First-principles data

clinosafflorite (CoAs$_{2}$), V$_{\mathrm{Co}}$
functional: r²SCAN with HSE06 band edges
remark: further charges may be stable
trap level E$_{t}$ − E$_{v}$ (0/+): 0.27 eV
trap depth E$_{c}$ − E$_{t}$ (0/+): 0.01 eV

CuNiSbS$_{3}$ [P2$_{1}$2$_{1}$2$_{1}$], N$_{\mathrm{S}}$, 4a site at (0.21, 0.13, 0.91)
functional: DFT-HSE06
trap level E$_{t}$ − E$_{v}$ (−/0): 0.02 eV
trap depth E$_{c}$ − E$_{t}$ (−/0): 1.40 eV

WMoSe$_{4}$ [P$\bar{6}$m2], Re$_{\mathrm{Mo}}$
functional: r²SCAN+rVV10 with HSE06 band edges
trap level E$_{t}$ − E$_{v}$ (0/+): 0.91 eV
trap depth E$_{c}$ − E$_{t}$ (0/+): 0.51 eV

BaYAgTe$_{3}$ [Cmcm], Sr$_{\mathrm{Ag}}$
functional: DFT-HSE06
trap level E$_{t}$ − E$_{v}$ (0/+): 1.33 eV
trap depth E$_{c}$ − E$_{t}$ (0/+): 0.03 eV

monoclinic ZrO$_{2}$ [P2$_{1}$/c], Cl$_{\mathrm{O}}$-Mg$_{\mathrm{Zr}}$
functional: DFT-HSE06
remark: the host may rearrange around Cl_O–Mg_Zr(+1)
trap level E$_{t}$ − E$_{v}$ (+/3+): 0.67 eV
trap depth E$_{c}$ − E$_{t}$ (+/3+): 4.54 eV
trap level E$_{t}$ − E$_{v}$ (−/+): 1.19 eV
trap depth E$_{c}$ − E$_{t}$ (−/+): 4.01 eV

6H-SiC [P6$_{3}$mc], B$_{\mathrm{Si}}$, 2b site (1/3, 2/3, 0.17)
functional: DD-RSH-CAM
remark: further charges may be stable
trap level E$_{t}$ − E$_{v}$ (0/+): 0.48 eV
trap depth E$_{c}$ − E$_{t}$ (0/+): 2.66 eV
trap level E$_{t}$ − E$_{v}$ (−/0): 0.64 eV
trap depth E$_{c}$ − E$_{t}$ (−/0): 2.50 eV
observed: SiC (6H, P63mc): defect level above the valence band 300 meV (for B, shallow acceptor), defect level above the valence band 0.723 eV (for B, acceptor)

Cu2CdSiTe2Se2 [Fmm2], N on Se's site
functional: DFT-HSE06
trap level E$_{t}$ − E$_{v}$ (−/0): 0.04 eV
trap depth E$_{c}$ − E$_{t}$ (−/0): 1.14 eV

Be$_{5}$Te$_{3}$Se$_{2}$ [I$\bar{4}$m2], Co$_{\mathrm{Be}}$, 4e (0, 0, 0.2)
functional: r²SCAN with HSE06 band edges
remark: further charges may be stable
trap level E$_{t}$ − E$_{v}$ (−/0): 1.77 eV
trap depth E$_{c}$ − E$_{t}$ (−/0): 0.89 eV

Cu$_{2}$InAlS$_{4}$ [I$\bar{4}$2m], N$_{\mathrm{S}}$
functional: r²SCAN with HSE06 band edges
remark: further charges may be stable
trap level E$_{t}$ − E$_{v}$ (−/0): 0.67 eV
trap depth E$_{c}$ − E$_{t}$ (−/0): 1.09 eV

Na$_{2}$PdP$_{2}$O$_{7}$ [C2/c], V$_{\mathrm{Pd}}$
functional: r²SCAN with HSE06 band edges
remark: further charges may be stable
trap level E$_{t}$ − E$_{v}$ (2−/−): 2.23 eV
trap depth E$_{c}$ − E$_{t}$ (2−/−): 1.47 eV

Sc$_{6}$MoO$_{12}$ [R$\bar{3}$], Sc$_{\mathrm{i}}$
functional: DD-RSH-CAM
remark: further charges may be stable
trap level E$_{t}$ − E$_{v}$ (2+/3+): 3.34 eV
trap depth E$_{c}$ − E$_{t}$ (2+/3+): 1.31 eV

2H-CuAlO$_{2}$ [P6$_{3}$/mmc], H$_{\mathrm{i}}$
functional: DFT-HSE06
trap level E$_{t}$ − E$_{v}$ (0/+): 0.76 eV
trap depth E$_{c}$ − E$_{t}$ (0/+): 2.73 eV
trap level E$_{t}$ − E$_{v}$ (−/0): 2.27 eV
trap depth E$_{c}$ − E$_{t}$ (−/0): 1.23 eV

quartz (SiO$_{2}$) [P3$_{2}$21], H$_{\mathrm{i}}$-H$_{\mathrm{i}}$
functional: DFT-r2SCAN
remark: the host may rearrange around H_i–H_i(-2)
trap level E$_{t}$ − E$_{v}$ (2−/0): 6.39 eV

YP$_{5}$O$_{14}$ [C2/c], H$_{\mathrm{i}}$
functional: r²SCAN with HSE06 band edges
trap level E$_{t}$ − E$_{v}$ (−/+): 3.89 eV
trap depth E$_{c}$ − E$_{t}$ (−/+): 3.61 eV

MgHgSe$_{2}$ [P$\bar{4}$m2], H$_{\mathrm{i}}$
functional: DFT-HSE06
trap level E$_{t}$ − E$_{v}$ (0/+): 1.50 eV
trap depth E$_{c}$ − E$_{t}$ (0/+): 0.01 eV

orthorhombic LiInSe$_{2}$, Mg$_{\mathrm{In}}$
functional: r²SCAN+rVV10 with HSE06 band edges
trap level E$_{t}$ − E$_{v}$ (−/0): 0.55 eV
trap depth E$_{c}$ − E$_{t}$ (−/0): 2.10 eV

MgO [Fm-3m], Mg vacancy
functional: r²SCAN with HSE06 band edges
remark: further charges may be stable
trap level E$_{t}$ − E$_{v}$ (2−/−): 1.99 eV
trap depth E$_{c}$ − E$_{t}$ (2−/−): 4.55 eV

ferroelectric orthorhombic HfO$_{2}$, Al$_{\mathrm{Hf}}$-Si$_{\mathrm{Hf}}$
functional: PBE0
remark: the host may rearrange around Al_Hf–Si_Hf(+1); the host may rearrange around Al_Hf–Si_Hf(+2)
trap level E$_{t}$ − E$_{v}$ (+/2+): 1.01 eV

bixbyite In$_{2}$O$_{3}$, Mg$_{\mathrm{In}}$-Ti$_{\mathrm{In}}$
functional: DFT-HSE06
trap level E$_{t}$ − E$_{v}$ (0/+): 0.45 eV
trap depth E$_{c}$ − E$_{t}$ (0/+): 2.16 eV

Mg$_{3}$ZnTe$_{4}$ [P$\bar{4}$3m], V$_{\mathrm{Te}}$
functional: DD-RSH-CAM
trap level E$_{t}$ − E$_{v}$ (0/2+): 1.81 eV
trap depth E$_{c}$ − E$_{t}$ (0/2+): 1.66 eV
trap level E$_{t}$ − E$_{v}$ (−/0): 2.89 eV
trap depth E$_{c}$ − E$_{t}$ (−/0): 0.58 eV
trap level E$_{t}$ − E$_{v}$ (2−/−): 3.00 eV
trap depth E$_{c}$ − E$_{t}$ (2−/−): 0.48 eV

Te-I, As$_{\mathrm{Te}}$
functional: r²SCAN+rVV10 with HSE06 band edges
trap level E$_{t}$ − E$_{v}$ (−/0): 0.00 eV
trap depth E$_{c}$ − E$_{t}$ (−/0): 0.60 eV

β-Mg$_{2}$P$_{2}$O$_{7}$, C$_{\mathrm{O}}$, 2c position, (x, y, z) = (0, 0, 0.5)
functional: DFT-HSE06
trap level E$_{t}$ − E$_{v}$ (2−/−): 4.33 eV
trap depth E$_{c}$ − E$_{t}$ (2−/−): 3.17 eV

AgMgGaF$_{6}$ [P$\bar{3}$1c], V$_{\mathrm{F}}$
functional: DFT-HSE06
trap level E$_{t}$ − E$_{v}$ (−/+): 3.04 eV
trap depth E$_{c}$ − E$_{t}$ (−/+): 1.52 eV

SrThBr$_{6}$ [Pmma], V$_{\mathrm{Br}}$, Wyckoff 2f, x = 0.25, y = 0.5, z = 0.05
functional: DD-RSH-CAM
remark: further charges may be stable
trap level E$_{t}$ − E$_{v}$ (0/+): 4.32 eV
trap depth E$_{c}$ − E$_{t}$ (0/+): 0.52 eV